Calculated properties

ScNb4Ru5 in P4/mmm by DFT-r2SCAN (remark: metallic, and in good metals electrons carry most of the heat) => B/G 4.39, longitudinal sound velocity 5.45 km/s, shear wave velocity 2.28 km/s, average acoustic velocity 2.57 km/s, Debye temperature 305 K, minimum lattice thermal conductivity 0.88 W m-1 K-1
BaAl3Ge in I4mm by DFT-r2SCAN => V_zz at the Ba nucleus 2.88 ×10²¹ V/m², barium electric field gradient (EFG) asymmetry parameter 0.00, Ba quadrupolar coupling constant C_Q (absolute value) 16.4 MHz, maximum barium nuclear quadrupole resonance (NQR) frequency 8.21 MHz, V_zz at the Ge nucleus 1.88 ×10²¹ V/m², germanium electric field gradient (EFG) asymmetry parameter 0.00
AuAlTe2 in Ibam by r2SCAN+rVV10 with HSE06 band edges => n-type pinning energy below the conduction band minimum 0.27 eV
Mg2PdPt9 in P4/mmm by DFT-r2SCAN => modulus of elasticity in shear 83.6 GPa, Young's modulus 223 GPa, lateral contraction ratio ν 0.33, mass density 17.5 g/cm3, K 221 GPa, elastic anisotropy index Aᵁ 0.40
ZnS in P3m1, zinc-on-sulfur antisite (Zn_S), site 1b at 1/3 2/3 0.84 by r2SCAN with HSE06 band edges => ZPL (h⁺ capture at q = +1) 1.70 eV, lattice relaxation energy for hole capture by the +1 charge state 0.57 eV, average phonon energy ⟨ħω⟩ for hole trapping at a defect of charge +1 25 meV, lower limit of the Huang-Rhys parameter for hole capture at q = +1 23.2, classical barrier ΔE_b for non-radiative hole capture in the +1 charge state 0.55 eV, E_em (radiative h⁺ capture, initial charge +1) 1.13 eV
Mg30ZnAlO32 in P4/mmm by DFT-r2SCAN => mean Bader basin volume V_Bader of Mg 4.5 Å3, mean Bader basin volume V_Bader of Zn 10.8 Å3, mean Bader basin volume V_Bader of Al 3.3 Å3, mean Bader basin volume V_Bader of O 14.1 Å3
α-quartz SiO2 in P3_221, carbon-on-oxygen substitution paired with a sulfur-on-oxygen substitution (C_O–S_O) by DFT-HSE06 (remark: C_O–S_O(-2) has rearranged away from the named sites; shallow levels aren't counted) => lowest charge at which the defect is stable -2 e
(010)-oriented clinopyroxene CaMgGe2O6 surface, terminated by MgO2 over CaO2, from the bulk band edges by DFT-r2SCAN => surface electron affinity (EA) 3.2 eV